Simulation summary

| Formula | Space group | Method | Result |
|---|---|---|---|
| Cd4SeTe3 | #156 | r²SCAN | cell volume 269.7 Å³; number of formula units Z 1; volume per atom 33.72 Å³ |
| Cu3OZr3 | #227 | r²SCAN | cell volume (112 atoms) 1656 Å³ |
| Cl3TlZn | #62 | r²SCAN | cell volume 552.6 Å³; number of formula units Z 4 |
| ScGe2 | Cmcm | DFT-LDA | cell volume (12 atoms) 206.9 Å³ |
| AcAs4K2LaLi4 | #12 | r²SCAN | cell volume (24 atoms) 609.2 Å³; volume per atom 25.38 Å³ |
| RbNaIn2Si2 | P4mm | PET-OMat-S (machine-learned potential) | cell volume 177.9 Å³; number of atoms in the cell 6; volume per atom 29.65 Å³ |
| wurtzite magnesium telluride | - | optB88-vdW | cell volume 138.0 Å³; number of atoms in the cell 4; volume per atom 34.51 Å³ |
| α-quartz germanium(IV) oxide | - | GGA-PBE | cell volume 129.3 Å³; number of formula units Z 3; volume per atom 14.37 Å³ |